Calculated properties

In<sub>2</sub>PAs (Pca2<sub>1</sub>, no. 29) was studied in PBE, where its volume of the conventional unit cell (16 atoms) equals 408.5 Å³ and its volume per atom equals 25.53 Å³.

Within PBEsol, BiRb<sub>6</sub>AsS<sub>8</sub> (P-43m, no. 215) is found to have a volume of the conventional unit cell of 501.1 Å³ and a number of formula units Z of 1.

Within r²SCAN, RbKGa$_2$Pb$_2$ intermetallic (P4mm) is found to have a volume of the conventional unit cell (6 atoms) of 198.1 Å³.

HfCd<sub>2</sub>SiO<sub>6</sub> (Cm, no. 8) was studied in PBEsol, where its volume of the conventional unit cell (Z = 2) equals 220.5 Å³.

Within PBE+U, VMnNa<sub>2</sub>F<sub>7</sub> (Imma, no. 74) is found to have a volume of the conventional unit cell of 622.6 Å³ and a number of atoms in the cell of 44.

Ge<sub>2</sub>ZrTiO<sub>6</sub> (P4/mmm, no. 123) was studied in PBEsol, where its volume of the conventional unit cell equals 125.8 Å³, its number of atoms in the cell equals 10 and its volume per atom equals 12.58 Å³.

HgPt<sub>2</sub>Sc (P4/mmm, no. 123) was studied in r²SCAN-L, where its volume of the conventional unit cell (Z = 1) equals 70.93 Å³.

Within MACE-MPA-0 (machine-learned potential), BaNi2As2 (C2/m) is found to have a volume of the conventional unit cell of 204.4 Å³ and a number of formula units Z of 2.

beta-HgS (F-43m) was studied in PW91, where its volume of the conventional unit cell (8 atoms) equals 218.8 Å³.

Ir<sub>5</sub>Tm<sub>2</sub>B<sub>4</sub> (Fmmm, no. 69) was studied in r²SCAN, where its volume of the conventional unit cell equals 594.9 Å³ and its number of formula units Z equals 4.

Within r²SCAN, Zr<sub>2</sub>InSiN<sub>5</sub> (P2/c, no. 13) is found to have a volume of the conventional unit cell (36 atoms) of 449.6 Å³.

Li<sub>3</sub>GeF<sub>7</sub> (Cm, no. 8) was studied in r²SCAN, where its volume of the conventional unit cell equals 252.8 Å³ and its number of formula units Z equals 2.